Computed values

We ran r2SCAN+rVV10 on RbCuBr3 in Pbcn and found that its unit cell volume (20 atoms) is 577.2 Å³ and its volume per atom is 28.86 Å³.
We ran PBEsol on Cr4 V1 W3 in No. 123 and found that its unit cell volume is 104.8 Å³, its number of formula units Z is 1 and its volume per atom is 13.09 Å³.
We ran SCAN on Ca1 Ge2 Pd2 in No. 139 and found that its unit cell volume is 185.1 Å³, its number of atoms in the cell is 10 and its volume per atom is 18.51 Å³.
We ran PBEsol on Ta1 Ti1 W2 in No. 44 and found that its unit cell volume (Z = 2) is 129.3 Å³.